{"compound": "tetragonal HfZrNi₂Ge₄", "space_group": "P4mm, no. 99", "system": "W substitutional on Zr, 1 of 4 replaced", "method": "r2SCAN+rVV10+SOC", "electronic DOS in a window of about ±0.4 eV centered on the Fermi energy [states/eV per atom]": 0.594}
{"compound": "hexagonal Ru₂B₃", "space_group": "P6₃/mmc, no. 194", "system": "Zr substitutional on Ru, 1 of 16 replaced", "method": "r2SCAN meta-GGA", "electronic DOS in a window of about ±0.4 eV centered on the Fermi energy [states/eV per atom]": 0.219}
{"compound": "tetragonal Y₈AsP₃Sb₄", "space_group": "I4/mmm, no. 139", "method": "DFT-LDA", "electronic DOS in a window of about ±0.4 eV centered on the Fermi energy [states/eV per atom]": 0.139}
{"compound": "Sr2NiO3Br", "space_group": "P4/nmm", "method": "HSE06 hybrid DFT", "electronic DOS in a window of about ±0.4 eV centered on the Fermi energy [states/eV per atom]": 0.133, "electron spin polarization in an energy window around EF [%]": 73.30, "maximum local spin moment [Bohr magnetons]": 1.063}
{"compound": "tetragonal Co₄Au", "space_group": "I4/m, no. 87", "system": "spin-unpolarized", "method": "DFT-LDA", "electronic DOS in a window of about ±0.4 eV centered on the Fermi energy [states/eV per atom]": 2.283, "energy relative to the ferromagnetically initialized state [meV per Co atom]": 184.6}
{"compound": "hexagonal Nb₃S₄", "space_group": "P6₃/m, no. 176", "method": "r2SCAN+rVV10", "electronic DOS in a window of about ±0.4 eV centered on the Fermi energy [states/eV per atom]": 0.417}
{"compound": "Sc7Ga3N2", "space_group": "Cmmm", "system": "neutral Sc vacancy (site 1 of 4), 24-atom cell", "method": "r2SCAN-L", "electronic DOS in a window of about ±0.4 eV centered on the Fermi energy [states/eV per atom]": 0.532}
{"compound": "hexagonal Zr₅Sb₄", "space_group": "P6₃/mcm, no. 193", "method": "r2SCAN meta-GGA", "electronic DOS in a window of about ±0.4 eV centered on the Fermi energy [states/eV per atom]": 0.563}